First-principles data

Formula & Space group & Case & Functional & Result \\
\hline
SmPO4 & P6422 & - & DFT (r2SCAN) & highest polar longitudinal frequency 1163 cm-1 \\
GaSn$_2$Sb & I$\bar{4}$2d, No. 122 & (110)-oriented surface, film thickness 9.0 Å & DFT (r2SCAN) & work function 4.25 eV \\
cubic barium bismuth oxide & Fm$\bar{3}$m, No. 225 & - & DFT (r2SCAN) & states at the Fermi level 0.032 per eV per atom \\
YbGaO$_3$ & Pnma, No. 62 & - & MACE-MPA-0 (machine-learned potential) & volume 11.3 Å³ per atom \\
C$_8$H$_5$ClN$_2$O$_6$ & P$\bar{1}$, No. 2 & - & r2SCAN+rVV10 & electron density of states mass 8.9 m_e; effective density of conduction states at 300 K 6.7e+20 per cm³; distance to the next conduction band 0.06 eV; hole mass 13 m_e; hole density of states mass 12 m_e; effective density of valence states at 300 K 1e+21 per cm³ \\
vanadium(IV) oxyfluoride & P1, No. 1 & - & r2SCAN+U & elastic constant (C44) 61.9 GPa; elastic constant (C55) 56.7 GPa; elastic constant (C66) 56.1 GPa; elastic constant (C14) 27.4 GPa; elastic constant (C15) 0.7 GPa; elastic constant (C16) -0.4 GPa \\
Mn$_3$SiO$_4$F$_2$ & Pnma, No. 62 & (010)-oriented surface, Mn termination above F & r2SCAN+U & empty surface states below conduction bottom 0.11 eV; tensile surface stress averaged over directions 0.5 N/m \\
thortveitite-type scandium digermanate & - & - & DFT (r2SCAN) & volume 12.5 Å³ per atom \\
YZn2SbO6 & R3 & - & DFT (PBEsol) & volume 11.9 Å³ per atom \\
B2PAs & Pmc21 & - & PBEsol+D3(BJ) & computed smallest direct gap 0.939 eV \\
TaV4W5 & P4/mmm & - & DFT (r2SCAN) & states at the Fermi level 0.81 per eV per atom \\
ordered Cd$_{0.5}$Zn$_{0.5}$Te & R3m, No. 160 & tellurium on the cadmium site, at the allowed chemical potentials that minimize its formation energy & r2SCAN+rVV10 with HSE06 band edges & formation energy with Fermi level in mid gap 1.74 eV \\
HgIn$_4$Te$_3$ & P2/c, No. 13 & - & r2SCAN+rVV10 & bulk modulus 40 GPa \\
Na4OBr2 & I4/mmm & - & DFT (r2SCAN) & rms displacement along one axis at 298 K (Na) 0.160 Å; rms displacement along one axis at 298 K (O) 0.105 Å; rms displacement along one axis at 298 K (Br) 0.141 Å \\
Ti$_6$AgSb$_2$ & P$\bar{6}$2m, No. 189 & - & hybrid DFT (HSE06) & energy of formation -0.26 eV per atom \\
half-Heusler LiAlSi & - & holes & HSE06 + SOC & highest power factor over relaxation time (300 K) 17 ×10¹⁰ W/(m K² s); highest power factor over relaxation time (600 K) 44 ×10¹⁰ W/(m K² s); highest power factor over relaxation time (900 K) 76 ×10¹⁰ W/(m K² s) \\